Computed values

Compound; Space group; System; Method; Remark; Result
NiGa; #63; on the lattice of NbGa; MACE-MPA-0 (machine-learned potential); without LO-TO splitting; top zone-centre optical mode 180 cm-1
BaAu2Ge; #119; -; r2SCAN meta-GGA; -; D(EF) 0.35 per eV per atom
RbCu2TaSe4; #40; -; r2SCAN+rVV10; -; "occupation n_4p per Rb atom 6.0; centroid of the occupied Rb 4p PDOS (E_VBM = 0) -11.09 eV; occupation n_3d per Cu atom 9.7; centroid of the occupied Cu 3d PDOS (E_VBM = 0) -2.20 eV; occupation n_5d per Ta atom 3.9; occupation n_4p per Se atom 4.7"
Mg3(TeO3)2Br2; #12; -; r2SCAN+rVV10 shifted to the HSE06 gap; -; "RI (long-wavelength limit) 1.88; electronic dielectric constant 3.52; RI at 589 nm 1.92; Δn (long-wavelength limit) 0.115; 589 nm birefringence 0.141; νd 26"
Cu5Se2S2; Cm; -; r2SCAN meta-GGA; -; "plasma frequency ωp 1.68 eV; rms electron group velocity at EF 1.71 ×10⁵ m/s; ρλ 32.7 ×10⁻¹⁶ Ω m²; lowest plasma frequency ωp 1.47 eV; maximum plasma frequency 1.79 eV; ρλ along the most favorable axis 28.9 ×10⁻¹⁶ Ω m²"
Na3Li2TcO6; #12; -; r2SCAN meta-GGA; -; "principal EFG component Vzz at the Li site 0.043 ×10²¹ V/m²; quadrupole asymmetry parameter for lithium 0.46; magnitude of the Li quadrupole coupling constant 0.041 MHz; highest NQR transition frequency for Li 0.021 MHz; principal EFG component Vzz at the Tc site -2.08 ×10²¹ V/m²; quadrupole asymmetry parameter for technetium 0.70"
ordered BeSn0.5Ge0.5As2; #82; -; r2SCAN meta-GGA; signs depend on the cell's orientation; "Pockels coefficient r63 -1.45 pm/V; Pockels coefficient r41 -1.09 pm/V; Pockels coefficient r51 0.29 pm/V; Pockels coefficient r13 0.21 pm/V"
hafnium silicate (HfSiO4); #141; silicon-hydrogen pair (Si_Hf–H_i); PBE0; -; "(+/2+) defect level above the top of the valence band 0.72 eV; (-/+) defect level above the top of the valence band 4.35 eV"
scandium(III) telluride (Sc2Te3); #70; at 600 K; r2SCAN+rVV10; -; "median heat-carrier MFP 34 nm; median phonon group velocity (heat-carrying modes) 1.9 km s⁻¹; κ-weighted median phonon relaxation time 16 ps"
beta-gallium oxide; -; titanium-zirconium pair (TiGa–ZrGa); PBE0; -; (+/2+) defect level above the top of the valence band 3.53 eV
Y3CrN5; #62; no spin; r2SCAN meta-GGA; -; "density ρ 5.03 g/cm³; cohesive energy 5.82 eV per atom"
double perovskite cesium sodium lanthanum chloride; -; electrons in the conduction band; r2SCAN + spin-orbit coupling; The electrons are so heavy that they may hop rather than move in bands, which the calculation assumes; thermoelectric power (TEP) at 600 K with doping of 1e+20 per cubic centimetre -531 μV K⁻¹
Ag2Zn5; #12; -; r2SCAN meta-GGA; -; "CIELAB lightness L* 90; CIELAB a* (+ red, − green) 0.00; b* 0.00; colour coordinate C* (CIELAB) 1"
Fe7Ir(100) surface; #139; 4.0 Å film; HSE06 hybrid DFT; -; "density of states within about 0.2 eV of the Fermi energy 0.380 states/eV per atom; DOS spin polarization near EF -51.38 %; maximum spin magnetic moment on a single atom 3.330 μ_B"
MnFeGe2; P4/mmm; -0.75% biaxial strain in the (100) plane; DFT (PBEsol); -; "lattice parameter c 5.717 Å; density ρ 8.975 g/cm³; nearest-neighbor distance averaged over all atoms 2.486 Å; distance from manganese to the closest atom in its first coordination shell 2.489 Å; distance from manganese to the furthest atom in its first coordination sphere 2.489 Å; (100) out-of-plane strain 0.666 %"
Sc2CoRu; #225; -; r2SCAN meta-GGA; -; "real part of the dielectric function at 633 nm 0.11; imaginary part of the dielectric function at 633 nm 18"